Formula & Space group & Theory & Remark & Result \\
\hline
TlCr2V3S8 & Cm & r²SCAN & - & conventional cell volume 517.4 Å³; number of atoms in the cell 28 \\
Sr2Co2O5 & Ima2 & r²SCAN+D3 & - & volume of the unit cell (Z = 4) 473.8 Å³; volume per atom 13.16 Å³ \\
Ta3AgAu & I4mm & r²SCAN+SOC & - & cell volume V (Z = 2) 174.8 Å³; volume per atom 17.48 Å³ \\
hafnium monosilicide & Cmmm & r²SCAN & - & cell volume V (Z = 2) 69.89 Å³; volume per atom 17.47 Å³ \\
LaMg2AgAu4 & R-3m & r²SCAN & - & unit cell volume (hexagonal axes) 499.9 Å³; number of atoms in the cell 24 \\
Y6ScAlN8 & C2/m & PET-MAD-S 1.6+D3(BJ) (machine-learned potential) & - & unit cell volume 427.7 Å³; number of atoms in the cell 32 \\
Nb3C2 & P-3m1 & r²SCAN+SOC & - & unit-cell volume (Z = 1) 65.40 Å³ \\
CoNi3Si4 & Pm & GFN1-xTB (tight binding) & doubtful: it relaxed to a cell whose proportions differ from the given one's by over 8% & cell volume V 213.0 Å³; number of formula units Z 2 \\
Zr3MoZn2 & Cmmm & N12 & - & unit cell volume 219.3 Å³; number of atoms in the cell 12; volume per atom 18.27 Å³ \\
LaNi6Si4 & P-6m2 & r²SCAN & - & volume of the conventional unit cell 142.9 Å³; number of formula units Z 1; volume per atom 12.99 Å³ \\
MnFe6Ge & P-6m2 & SevenNet-0 (machine-learned potential) & - & unit cell volume (Z = 1) 91.37 Å³ \\
Zr2NO & R-3m & SevenNet-l3i5 (machine-learned potential) & - & unit cell volume (hexagonal axes) 147.9 Å³; number of atoms in the cell 12 \\